Simulation summary

## Ta4SnC2Se [No. 187]
DFT (r2SCAN) results
unit-cell volume: 122.4 Å³
number of formula units Z: 1

## carbon dioxide [No. 9]
DFT (PBE) results
cell volume V (24 atoms): 194.5 Å³
volume per atom: 8.105 Å³

## CeInNSe2 [No. 166]
DFT (r2SCAN) results
conventional cell volume (hexagonal axes, 30 atoms): 679.8 Å³

## Rh5Pt [Amm2]
DFT (r2SCAN) results
cell volume V: 168.5 Å³
number of formula units Z: 2

## TaWN [P31m]
MACE-MPA-0 (machine-learned potential) results
conventional cell volume: 117.0 Å³
number of formula units Z: 3

## W4Mo [R-3m]
EAM (force field) results
cell volume (hexagonal axes): 238.3 Å³
number of formula units Z: 3

## MoSnS3Se [Pm]
r²SCAN+rVV10 results
unit cell volume: 131.8 Å³
number of atoms in the cell: 6

## LaRhGe2 [No. 63]
DFT (r2SCAN) results
unit-cell volume: 331.2 Å³
number of atoms in the cell: 16

## copper(I) tetracyanoborate [No. 215]
DFT (PBEsol) results
conventional cell volume (Z = 1): 155.2 Å³

## HgTe [P6422]
hybrid DFT (HSE06) results
unit cell volume (Z = 3): 189.4 Å³
volume per atom: 31.57 Å³

## ScB7N8 [No. 38]
rev-vdW-DF2 results
volume of the conventional unit cell (Z = 2): 291.1 Å³

## Ti2CSi [No. 194]
DFT-LDA results
unit cell volume (Z = 2): 98.36 Å³

## Al5PAs4 [No. 160]
GFN1-xTB (tight binding) results
conventional cell volume (hexagonal axes): 647.6 Å³
number of formula units Z: 3

## Sb4SeS6 [No. 3]
r²SCAN+rVV10 results
cell volume V: 295.4 Å³
number of formula units Z: 1

## cesium tetrachlorocadmate [No. 12]
DFT (PBE) results
unit cell volume (28 atoms): 1125 Å³

## C13H10N4O5 [No. 5]
r²SCAN+D3(BJ) results
unit-cell volume (64 atoms): 609.1 Å³

## Sc4PSeS2 [No. 10]
PET-OMat-S (machine-learned potential) results
unit-cell volume (8 atoms): 150.2 Å³

## YTl [No. 166]
DFT-LDA results
cell volume (hexagonal axes): 151.5 Å³
number of atoms in the cell: 6
volume per atom: 25.25 Å³

## Pb2HfNbO6 [P4mm]
DFT (PBE) results
volume of the conventional unit cell: 142.1 Å³
number of formula units Z: 1
volume per atom: 14.21 Å³

## MgPtAs [No. 216]
DFT (PBEsol) results
volume of the conventional unit cell: 221.0 Å³
number of atoms in the cell: 12

## Sb2Al2N3P [No. 156]
rMS-RPBEl results
volume of the unit cell (Z = 1): 124.9 Å³

## LiSr2ScSi2 [No. 26]
DFT (r2SCAN) results
cell volume V: 308.5 Å³
number of atoms in the cell: 12

## Na2AuBi [No. 63]
r²SCAN+rVV10 results
cell volume: 417.4 Å³
number of formula units Z: 4

## BaCuFeF6 [No. 2]
r²SCAN+U results
unit cell volume (36 atoms): 499.7 Å³